First-principles data

According to DFT (r2SCAN), VReB2 (space group No. 38) has a total magnetic moment per formula unit of 0.00 μB.
According to r²SCAN+U, Li3MoO4 (space group No. 7) has a total magnetic moment per formula unit of 1.00 μB.
According to DFT (r2SCAN), TaPtGa (space group No. 216) has a total magnetic moment per formula unit of 0.00 μB.
According to DFT-PBE, KZnHfF7 (space group No. 63) has a total magnetic moment per formula unit of 0.00 μB.